PET-MAD-S 1.6 (machine-learned potential) predicts that Ti₂AgAl (P3m1, No. 156) has a unit cell volume (4 atoms) of 67.66 Å³. PET-MAD-S 1.6 (machine-learned potential) predicts that TiRuGe (P4/nmm) has a unit cell volume (Z = 2) of 96.88 Å³ and a volume per atom of 16.15 Å³.